Simulation summary

At the r2SCAN level, Si3C [Pmn2_1, #31] shows a unit-cell volume of 118.0 Å³, a number of atoms in the cell of 8 and a volume per atom of 14.75 Å³.